DFT results

Formula & Space group & Method & Result \\
\hline
orthorhombic V₂Ru₃Pd₃ & Pmmm & r2SCAN & magnetic moment 0.00 μB/formula unit \\
L10 NiFe & - & PBE & net magnetic moment 3.26 μB/formula unit \\
monoclinic scandium pyrosilicate (Sc₂Si₂O₇) & P2₁/c & r2SCAN & net magnetic moment per formula unit 0.00 μB \\
PdHf8Ge4Te8 & R-3m & r2SCAN & total magnetic moment per formula unit 0.00 μB \\
cadmium selenochromite spinel & - & PBEsol+U & magnetic moment 6.00 μB/formula unit \\
Na5OsO4N & Cmcm & r2SCAN & net magnetic moment per formula unit 0.00 μB \\
triclinic TlBiMn₂Cl₈ & P1̄ & r2SCAN+U+rVV10 & total magnetic moment 0.00 μB per formula unit \\
Co2InGe & Fm-3m & r2SCAN & magnetic moment 1.70 μB per formula unit \\